{"formula": "1T-tantalum diselenide", "sg": "P-3m1", "case": "scheme: MBD-FI, parts: layers", "xc": "HSE06+MBD-FI (on r²SCAN+rVV10's structures)", "exfoliation energy in HSE06+MBD-FI [meV/Å²]": 24.61}